Calculated properties

With r²SCAN+rVV10 shifted to the HSE06 gap, we obtain for C3H4N3ORbS3 (P-1) a direct absorption edge (α = 1 μm⁻¹) of 3.38 eV, a calculated absorption edge offset above E<sub>g</sub> of 0.27 eV, a direct absorption edge (α = 10 μm⁻¹) of 3.50 eV, an α at 589 nm (direct transitions only) of 0.00 per μm and a maximum theoretical PV efficiency for a 0.5-micrometer-thick absorber (direct absorption only) of 2.0 %.